Calculated properties

W₁₂SiB₆ (Im-3, cubic) by r²SCAN => Bader partial charge averaged over W sites 0.51 e, Bader partial charge averaged over Si sites -0.53 e, Bader partial charge averaged over B sites -0.93 e
GaVTi₂C (P4/mmm, tetragonal) by r²SCAN => V_zz(Ti) -12.1 ×10²¹ V/m², asymmetry parameter of the electric field gradient at Ti 0.12, magnitude of the Ti quadrupole coupling constant 72.4 MHz, Ti NQR frequency ν_NQR (highest line) 15.5 MHz, V_zz(V) -14.3 ×10²¹ V/m², asymmetry parameter of the electric field gradient at V 0.00
ZnSrP (Pnma, orthorhombic) by r²SCAN => volume-specific absorption cross-section σ_abs/V of a small sphere in H₂O (400–700 nm) 8.1 μm²/μm³, volume-specific absorption cross-section σ_abs/V of a small sphere in H₂O (700–1350 nm) 8.7 μm²/μm³
ZrAl₂Sr₃O₉ (P-3m1, trigonal) by HSE => calculated spin-resolved band gap (one channel) 6.57 eV
Zn₂₄Mg₅ (I-43m, cubic) by r²SCAN => average Bader volume per Mg atom 6.1 Å³, average Bader volume per Zn atom 17.1 Å³
Sc₃Y₂ (R-3m, rhombohedral) by r²SCAN => enthalpy of formation 0.10 eV/atom
Ni₂Y₃B₆ (Immm, orthorhombic), spin-orbit: if heavy by r2SCAN with the coupling to phonons => electronic heat capacity coefficient calculated with r2SCAN, after any correction for spin-orbit interaction 12.47 mJ/(mol K²)
LiAs₃O₈ (C2/m, monoclinic) by r²SCAN => volume per atom 11.5 A^3/atom
stibiocolumbite (NbSbO₄), Cl_O defect, site 4a: 0.08 0.7 0.44 by HSE (remark: further charges may be stable) => (+1/0) charge transition level above the VBM 3.13 eV, (+1/0) charge transition level below the CBM 0.59 eV
MnCa₂As₂ (Cmc2₁, orthorhombic) by r2SCAN shifted to the HSE06 gap => calculated offset of the absorption onset above the band gap 0.37 eV, direct-transition absorption onset at α = 10 × 10⁴ cm⁻¹ 2.39 eV, direct absorption coefficient at 589 nm 0.68 per μm, photovoltaic efficiency limit of a 0.5 μm film from direct optical transitions 16.4 %
HfCs₂O₃ (Cmcm, orthorhombic) by HSE => calculated band-gap energy 5.43 eV
PtBaGe₂ (R-3m, rhombohedral) by MACE-MPA-0 (machine-learned potential) => G_H 24.39 GPa, polycrystalline Young's modulus (Hill) 65.28 GPa, C11 134.2 GPa, C12 68.83 GPa, C13 35.67 GPa, C33 85.59 GPa
Ag₂CuPd₆ (C2/m, monoclinic) by r²SCAN => ρλ figure of merit along the worst transport axis 16.7 ×10⁻¹⁶ Ω m²
In₂Zn₃Se₆ (R3, rhombohedral) by r2SCAN+rVV10 and r2SCAN => elastic stiffness constant C11 80.2 GPa, elastic stiffness constant C12 35.9 GPa, elastic stiffness constant C13 22.8 GPa, elastic stiffness constant C33 94.3 GPa, elastic stiffness constant C44 18.0 GPa, elastic stiffness constant C14 0.0 GPa
ordered Hf₀.₅Zr₀.₅O₂ (Pc, monoclinic), V_O defect, ordered alloy structure by HSE => defect magnetic moment μ in the q = +2 state 0 μB, defect magnetic moment μ in the q = +1 state 1 μB, defect magnetic moment μ in the q = 0 state 0 μB, defect magnetic moment μ in the q = -1 state 1 μB, defect magnetic moment μ in the q = -2 state 0 μB
Al₂BeSiN₄ (I-42m, tetragonal) by r²SCAN => volume per atom 9.4 A^3/atom
a-Hf₂₈Si₈.₄O₄₅.₂N₁₈.₄ by r2SCAN with HSE06's shift (remark: a learned potential made the glass) => calculated band gap energy by the Tauc method 4.116 eV, index of refraction at 633 nm 2.178
L12 PtPd3 (Pm-3m) by r2SCAN+SOC => calculated band-gap energy 0.00 eV
I-42d CdGeAs2(110) on P21/c LaVO4(010) by r2SCAN+rVV10 with HSE06 band edges => band offset VBM(CdGeAs₂) − VBM(LaVO₄) 4.03 eV, band offset CBM(CdGeAs₂) − CBM(LaVO₄) -0.639 eV
ZrSrTeO₆ (P312, trigonal), at p = 6 GPa by HSE => volume per atom 14.0 A^3/atom
TaGaO₄ (C2/m, monoclinic), at 300 kelvin by r²SCAN => 50% quantile of the κ_L-weighted phonon frequency distribution for a 100 nm grain size 80 1/cm, 90% quantile of the κ_L-weighted phonon frequency distribution for a 100 nm grain size 269 1/cm
Zn₂LaCa₆ (C2/m, monoclinic) by r²SCAN => enthalpy of formation -0.08 eV/atom
KPuBr5 (C2/c) by r2SCAN+rVV10 shifted to the HSE06 gap => static index of refraction (electronic only) 1.96, optical permittivity ε_opt 3.85, index of refraction at 589 nm 2.36, optical anisotropy Δn in the long-wavelength limit 0.190, Δn(589 nm) 0.700, direct-transition absorption onset at α = 1 × 10⁴ cm⁻¹ 2.08 eV
V₃BiBa₂O₁₁ (P2₁/c, monoclinic) by r²SCAN => 5p-projected electron count per Ba site in the occupied bands 5.9, centre of gravity of the occupied Ba 5p states with respect to the top of the valence band -10.27 eV, 6s-projected electron count per Bi site in the occupied bands 1.7, centre of gravity of the occupied Bi 6s states with respect to the top of the valence band -7.55 eV, 6p-projected electron count per Bi site in the occupied bands 1.2, centre of gravity of the occupied Bi 6p states with respect to the top of the valence band -3.74 eV